Calculated properties

spinel-structured ZnAl₂O₄(001)–Au(001) interface
functional: r2SCAN+rVV10
remark: this method failed a lab check: a work of adhesion's change between two substrates
work of separation: 0.77 J/m²
work of adhesion (at most twice the metal's surface energy): 0.77 J/m²
contact angle: 116 degrees

BeLiP (space group R3m, #160), bands: hse06, direction: fastest, kelvin: 300, field: 100, length: 50, deformation: 0.79
functional: ensemble Monte Carlo (on r2SCAN's valleys corrected by HSE06, with an input set by hand)
remark: with an input chosen by hand
maximum drift velocity of electrons: 1.66 10⁷ cm/s
field at which electrons reach 90% of their maximum velocity: 130 kV/cm
fall of the electrons' velocity between the field of its maximum and twice that field: 14 %
drift velocity of electrons at 100 kV/cm: 1.38 10⁷ cm/s
mean energy of electrons at 100 kV/cm: 0.085 eV
mean velocity of electrons over their first 50 nm at 100 kV/cm: 1.32 10⁷ cm/s